{"formula": "VTaS₅", "sg": "Pm", "xc": "SCAN", "total spin moment [μB per formula unit]": 0.05}